- AgMnO2 (C2/m, #12), at T = 300 K: r²SCAN+U single-grain lattice thermal conductivity κ_l (a axis, 100 nm grain) 6.2 W m⁻¹ K⁻¹, b-axis lattice thermal conductivity of a single 100 nm grain 22 W m⁻¹ K⁻¹, lattice thermal conductivity along the c axis within a single 100 nm grain 12 W m⁻¹ K⁻¹